We ran r²SCAN on Y2Ga2Sn in Cmmm and found that its permittivity at 633 nm (ε1) is -1.4 and its permittivity at 633 nm (ε2) is 19.
When YRu2Ge3 in Cmcm is calculated with r²SCAN, the permittivity at 633 nm (ε1) is 5.7 and the permittivity at 633 nm (ε2) is 16.
When Ga3Zn2Ca3 in Cmcm is calculated with r²SCAN, the permittivity at 633 nm (ε1) is -7.2 and the permittivity at 633 nm (ε2) is 20.
When Fe6MnP4 in P-6m2 is calculated with r²SCAN, the permittivity at 633 nm (ε1) is 0.13 and the permittivity at 633 nm (ε2) is 22.